{"formula": "BAsO4", "sg": "F-43m, cubic", "case": "using the BNbO4 cell parameters", "xc": "r²SCAN", "remark": "doubtful: two programs disagree under PBEsol", "lowest optical phonon at the zone centre (negative if imaginary) [cm⁻¹]": 46.71}
{"formula": "V3Ag intermetallic", "sg": "Cmmm, orthorhombic", "xc": "HSE12s", "remark": "doubtful: it relaxed to a cell whose proportions differ from the given one's by over 8%", "lowest optical phonon at the zone centre (negative if imaginary) [cm⁻¹]": 47.59}
{"formula": "HfTi3Al2", "sg": "P-3m1", "xc": "MACE-MPA-0 (machine-learned potential)", "lowest optical phonon at the zone centre (negative if imaginary) [cm⁻¹]": 117.9}
{"formula": "Ta2Rh2In", "sg": "I4/mmm", "xc": "PET-OMAD-S (machine-learned potential)", "lowest optical phonon at the zone centre (negative if imaginary) [cm⁻¹]": 93.11}
{"formula": "strontium copper germanide (SrCu4Ge3)", "sg": "P4/mmm, tetragonal", "xc": "HSE", "lowest optical phonon at the zone centre (negative if imaginary) [cm⁻¹]": 45.07}
{"formula": "Mg3ZnN", "sg": "Pm-3m", "xc": "GGA-PBEsol", "lowest optical phonon at the zone centre (negative if imaginary) [cm⁻¹]": 143.6, "electron-phonon coupling constant λ": 0.412, "electrons' mean free path at 300 K [nm]": 8.889}
{"formula": "ordered InAs0.4Sb0.6", "sg": "Imm2, orthorhombic", "xc": "PET-OMAD-S (machine-learned potential)", "lowest optical phonon at the zone centre (negative if imaginary) [cm⁻¹]": 38.62, "mean lattice thermal conductivity at 300 K [W/(m K)]": 7.650, "mean lattice thermal conductivity at 300 K with a single isotope of each element [W/(m K)]": 7.665}
{"formula": "lead mercury tin selenide (Pb2HgSn3Se6)", "sg": "C2/m, monoclinic", "case": "uniaxially strained by -3% along [010]", "xc": "GGA-PBEsol", "lowest optical phonon at the zone centre (negative if imaginary) [cm⁻¹]": 28.35}
{"formula": "RuPdNi2 intermetallic", "sg": "P4/mmm, tetragonal", "xc": "PET-OMat-S (machine-learned potential)", "lowest optical phonon at the zone centre (negative if imaginary) [cm⁻¹]": 133.7}
{"formula": "niobium vanadium silicide (NbV2Si6)", "sg": "C222, orthorhombic", "xc": "GGA-PBEsol", "lowest optical phonon at the zone centre (negative if imaginary) [cm⁻¹]": 150.2}
{"formula": "cesium zinc fluoride (Cs2ZnF5)", "sg": "P4/mmm, tetragonal", "case": "(001) biaxial strain, ε∥ = +2%, ε⊥ = 0", "xc": "MACE-MPA-0 (machine-learned potential)", "lowest optical phonon at the zone centre (negative if imaginary) [cm⁻¹]": -64.87}
{"formula": "tantalum sulfide (TaS)", "sg": "P63/mmc, hexagonal", "xc": "GGA-PBEsol", "lowest optical phonon at the zone centre (negative if imaginary) [cm⁻¹]": 106.5}
{"formula": "Pt2AuZn3 intermetallic", "sg": "P4/mmm, tetragonal", "case": "under 4.5 GPa", "xc": "r²SCAN", "lowest optical phonon at the zone centre (negative if imaginary) [cm⁻¹]": 49.11}
{"formula": "Nb4Mo3Pt intermetallic", "sg": "Pmmm, orthorhombic", "xc": "r²SCAN", "lowest optical phonon at the zone centre (negative if imaginary) [cm⁻¹]": 89.45}
{"formula": "magnesium zinc cadmium telluride (MgZnCd2Te4)", "sg": "Cm, monoclinic", "case": "under biaxial strain of -3% in the (010) plane", "xc": "r²SCAN", "lowest optical phonon at the zone centre (negative if imaginary) [cm⁻¹]": 28.86, "mean electronic relative permittivity": 6.877, "long-wavelength refractive index (mean over directions)": 2.622}
{"formula": "Ge5C", "sg": "P3m1, trigonal", "xc": "r²SCAN", "lowest optical phonon at the zone centre (negative if imaginary) [cm⁻¹]": 62.30}
{"formula": "magnesium beryllium zinc selenide (MgBeZn4Se6)", "sg": "P3m1, trigonal", "xc": "GGA-PBEsol", "lowest optical phonon at the zone centre (negative if imaginary) [cm⁻¹]": 30.17, "mean electronic relative permittivity": 6.696, "mean lattice thermal conductivity at 300 K [W/(m K)]": 10.58, "lattice thermal conductivity across the c axis at 300 K [W/(m K)]": 11.95, "mean lattice thermal conductivity at 300 K with a single isotope of each element [W/(m K)]": 11.02, "long-wavelength refractive index (mean over directions)": 2.588}
{"formula": "MgZnTe2", "sg": "Pmc21", "case": "+2.4% biaxial strain in the (100) plane", "xc": "r²SCAN", "lowest optical phonon at the zone centre (negative if imaginary) [cm⁻¹]": 41.38, "mean electronic relative permittivity": 6.189, "long-wavelength refractive index (mean over directions)": 2.488}
{"formula": "MgSe", "sg": "P42/mnm", "xc": "r²SCAN", "lowest optical phonon at the zone centre (negative if imaginary) [cm⁻¹]": 27.16, "mean electronic relative permittivity": 4.070, "long-wavelength refractive index (mean over directions)": 2.018, "birefringence (extraordinary less ordinary index)": -0.003, "experimental value": "MgSe (phase not stated): refractive index 2.44 (at 589 nm); MgSe (rock-salt, Fm-3m): electronic permittivity 5.95"}
{"formula": "S", "sg": "Cmcm, orthorhombic", "case": "under 2 GPa", "xc": "DFT-LDA", "lowest optical phonon at the zone centre (negative if imaginary) [cm⁻¹]": 85.12}
{"formula": "Hf3TaO", "sg": "Pm-3m", "case": "+4.5% uniaxial strain along [110], other dimensions held", "xc": "GGA-PBEsol", "lowest optical phonon at the zone centre (negative if imaginary) [cm⁻¹]": 98.60}
{"formula": "cesium thallium fluoride (Cs3TlF4)", "sg": "R3m, rhombohedral", "case": "under biaxial strain of +2% in the (0001) plane", "xc": "PET-MAD-S 1.6 (machine-learned potential)", "lowest optical phonon at the zone centre (negative if imaginary) [cm⁻¹]": 27.71}
{"formula": "Sr3Bi2 intermetallic", "sg": "P-3m1, trigonal", "xc": "GGA-PBEsol", "lowest optical phonon at the zone centre (negative if imaginary) [cm⁻¹]": 55.48}
{"formula": "Y2NiAg intermetallic", "sg": "Amm2, orthorhombic", "xc": "MACE-MPA-0 (machine-learned potential)", "lowest optical phonon at the zone centre (negative if imaginary) [cm⁻¹]": 86.64}